SevenNet-0 (machine-learned potential) gives BaFe2PAs [#107] a unit cell volume of 190.8 Å³, a number of formula units Z of 2 and a volume per atom of 19.08 Å³.

r2SCAN+rVV10 gives Bi7TaSb24Se48 [#8] a unit cell volume (160 atoms) of 4534 Å³ and a volume per atom of 28.34 Å³.

r²SCAN predicts that Ca2RhIrSi2 [Ibam] has a unit cell volume of 470.2 Å³ and a number of atoms in the cell of 24.

vdW-DF3-opt2 predicts that akimotoite (MgSiO3) has a unit cell volume (hexagonal axes) of 267.0 Å³ and a number of formula units Z of 6.